DFT results

- Co5As in Cmmm: PBEsol+DMFT γ 62.52 mJ/(mol K²)
- HfMnGaC in P-6m2: PBEsol+DMFT γ 15.588 mJ/(mol K²)
- CoPtAl2 in R3: PBEsol+DMFT γ 9.016 mJ/(mol K²)
- ErZrCo2 in P4/mmm: PBEsol+DMFT γ 14.856 mJ/(mol K²)
- W2V2CN3 in Cmmm: PBEsol+DMFT γ 20.520 mJ/(mol K²)
- CoNiCu in P4/nmm: PBEsol+DMFT γ 33.54 mJ/(mol K²)
- Co2Cu5Al in R-3m: PBEsol+DMFT γ 71.136 mJ/(mol K²)
- NbGe in P63/mmc: PBEsol+DMFT γ 4.858 mJ/(mol K²)
- CoCu2Al4 in Cm: PBEsol+DMFT γ 7.056 mJ/(mol K²)
- Ti2Cr2N3 in I4/mmm: PBEsol+DMFT γ 26.285 mJ/(mol K²)
- Ti2CoNi2Si4 in P-3m1: PBEsol+DMFT γ 18.810 mJ/(mol K²)
- MgZrRu4 in F-43m: PBEsol+DMFT γ 20.928 mJ/(mol K²)
- TiTaC in P21/m: PBEsol+DMFT γ 6.306 mJ/(mol K²)
- CaRh2Al2(100) surface in P4/nmm, 4.3 Å thick film: PBEsol+DMFT γ 9.575 mJ/(mol K²)
- Ti4SiCN in Cmc21: PBEsol+DMFT γ 7.553 mJ/(mol K²)
- NiSn in P63/mmc, on the lattice of AuSn: PBEsol+DMFT γ 6.392 mJ/(mol K²)